DFT results

At the HSE level, the (Zr(Si)–F(O)) defect complex in α-quartz SiO₂ shows a (+/−) defect level above the top of the valence band of 5.25 eV and a (+/−) defect level below the bottom of the conduction band of 2.53 eV.
At the HSE level, Hᵢ in sinoite (Si₂ON₂) shows a (+/−) defect level above the top of the valence band of 3.87 eV and a (+/−) defect level below the bottom of the conduction band of 2.72 eV.